Simulation summary

zinc-blende TaC by LDA -> volume of the unit cell (Z = 4) 108.7 Å³
ordered Hg0.5Zn0.5Te (No. 160) by r2SCAN -> volume of the unit cell (hexagonal axes, 12 atoms) 381.8 Å³
HfZr5Al3 intermetallic (No. 193) by r2SCAN -> volume of the unit cell (Z = 2) 367.6 Å³, volume per atom 20.42 Å³
TaRhGe (tantalum rhodium germanide) (No. 62) by r2SCAN+D4 -> volume of the unit cell (12 atoms) 181.6 Å³
Te4AsP3Se2 (No. 8) by rVV10 -> volume of the unit cell (20 atoms) 537.6 Å³
AlZn3P2 (aluminum zinc phosphide) (No. 12) by PET-MAD-S 1.6 (machine-learned potential) -> volume of the unit cell (Z = 4) 385.7 Å³
Fe2CoNi2 (I4/mmm) by EAM (force field) -> volume of the unit cell (Z = 2) 112.4 Å³, volume per atom 11.24 Å³
Cu3AgSi2S2Se4 (No. 1) by HSE06 -> volume of the unit cell (Z = 1) 248.9 Å³
Ti3MoPt intermetallic (No. 63) by EAM (force field) -> volume of the unit cell (Z = 4) 335.7 Å³
Fe3NiSi2 (Amm2) by PET-OMat-S (machine-learned potential) -> volume of the unit cell 132.4 Å³, number of formula units Z 2
Zr2ReCo3 intermetallic (No. 194) by r2SCAN -> volume of the unit cell 177.4 Å³, number of atoms in the cell 12, volume per atom 14.78 Å³
Sr2Au4ZnAgAl4 (No. 12) by vdW-DF2 -> volume of the unit cell (Z = 2) 554.5 Å³